{"compound": "scheelite-type BaWO₄", "space_group": "#88", "method": "LDA", "volume of the unit cell [Å³]": 381.7, "number of formula units Z": 4}
{"compound": "Sr₂LaBiO₆", "space_group": "#148", "method": "HISS", "unit-cell volume (hexagonal axes) [Å³]": 474.1, "number of formula units Z": 3, "volume per atom [Å³]": 15.80}
{"compound": "ordered Ta₀.₅Nb₀.₅N", "space_group": "#5", "method": "revTPSS", "conventional cell volume (24 atoms) [Å³]": 262.1}
{"compound": "TaNbP₂", "space_group": "#156", "method": "PBE", "unit-cell volume [Å³]": 195.5, "number of formula units Z": 3, "volume per atom [Å³]": 16.30}
{"compound": "V₆CrRu₅", "space_group": "#71", "method": "vdW-DF3-opt2", "unit cell volume [Å³]": 313.6, "number of atoms in the cell": 24}
{"compound": "Rb2RuO2Cl4", "space_group": "I4/mmm", "method": "vdW-DF-cx", "unit-cell volume [Å³]": 454.5, "number of atoms in the cell": 18}
{"compound": "TiW₂CN₂", "space_group": "#38", "method": "r²SCAN", "cell volume V (Z = 2) [Å³]": 122.4}
{"compound": "CsRbO", "space_group": "#11", "method": "r²SCAN+rVV10", "unit cell volume [Å³]": 166.1, "number of formula units Z": 2}
{"compound": "CsTi2ICl4", "space_group": "C2/m", "method": "r²SCAN+U+rVV10", "unit cell volume (Z = 2) [Å³]": 483.2}
{"compound": "NiRu", "space_group": "#123", "method": "r²SCAN", "unit cell volume [Å³]": 24.09, "number of atoms in the cell": 2}
{"compound": "PdNi₅", "space_group": "#10", "method": "MACE-MPA-0 (machine-learned potential)", "cell volume (6 atoms) [Å³]": 70.57}
{"compound": "K2Sn(BO3)2", "space_group": "R-3m", "method": "r²SCAN+rVV10", "volume of the unit cell (hexagonal axes) [Å³]": 404.9, "number of formula units Z": 3, "volume per atom [Å³]": 12.27}
{"compound": "Sc3GaN4", "space_group": "R-3m", "method": "PBEsol", "unit cell volume (hexagonal axes, 24 atoms) [Å³]": 256.8}
{"compound": "LaRh₃", "space_group": "#166", "method": "RPBE", "volume of the conventional unit cell (hexagonal axes) [Å³]": 679.3, "number of atoms in the cell": 36}
{"compound": "Pd₄Pt₄Ag", "space_group": "#139", "method": "BEEF-vdW", "unit cell volume (18 atoms) [Å³]": 288.8}
{"compound": "ordered Ta₀.₂₅Nb₀.₇₅P", "space_group": "#25", "method": "r²SCAN", "unit cell volume (8 atoms) [Å³]": 127.2, "volume per atom [Å³]": 15.90}
{"compound": "Cd₂Cu₂SiGe", "space_group": "#187", "method": "SevenNet-0 (machine-learned potential)", "remark": "doubtful: it relaxed to a cell whose proportions differ from the given one's by over 8%", "cell volume V [Å³]": 106.8, "number of atoms in the cell": 6}
{"compound": "TaWS₂Se₂", "space_group": "#156", "method": "HSE06+D3(BJ)", "cell volume V [Å³]": 111.7, "number of formula units Z": 1}
{"compound": "TiS", "space_group": "#194", "method": "r²SCAN", "unit cell volume (Z = 2) [Å³]": 59.44}
{"compound": "WRh₄", "space_group": "#87", "method": "r²SCAN", "conventional cell volume [Å³]": 141.2, "number of formula units Z": 2}
{"compound": "Ca₂CdZnSe₄", "space_group": "#123", "method": "PBE", "conventional cell volume (8 atoms) [Å³]": 195.1, "volume per atom [Å³]": 24.39}
{"compound": "Ca4Rh", "space_group": "Pm-3m", "method": "r²SCAN", "unit-cell volume (5 atoms) [Å³]": 174.7}
{"compound": "NiAg", "space_group": "P4/mmm", "method": "EAM (force field)", "volume of the conventional unit cell (2 atoms) [Å³]": 29.09, "volume per atom [Å³]": 14.54}
{"compound": "CsIr₂B₂", "space_group": "#139", "method": "r²SCAN+rVV10", "cell volume V (10 atoms) [Å³]": 202.8}
{"compound": "ErScCuZn", "space_group": "#129", "method": "PBEsol", "unit cell volume (8 atoms) [Å³]": 149.4}
{"compound": "NbZnCu₄", "space_group": "#216", "method": "MS1", "unit cell volume [Å³]": 308.3, "number of atoms in the cell": 24}
{"compound": "Pd₂AuTl", "space_group": "#123", "method": "r²SCAN", "cell volume (4 atoms) [Å³]": 69.85}
{"compound": "ordered Ga₀.₂In₀.₈As", "space_group": "#44", "method": "r²SCAN", "cell volume [Å³]": 545.5, "number of atoms in the cell": 20, "volume per atom [Å³]": 27.28}
{"compound": "RbKS", "space_group": "#62", "method": "r²SCAN+rVV10", "unit cell volume (12 atoms) [Å³]": 379.7}
{"compound": "antifluorite Li₂Se", "space_group": "#225", "method": "revPBE", "volume of the unit cell [Å³]": 226.3, "number of formula units Z": 4}
{"compound": "fluorite-type MgH₂", "method": "HSE06", "cell volume (Z = 4) [Å³]": 105.6}
{"compound": "CaHF", "space_group": "#215", "method": "r²SCAN", "volume of the conventional unit cell (12 atoms) [Å³]": 161.0, "volume per atom [Å³]": 13.42}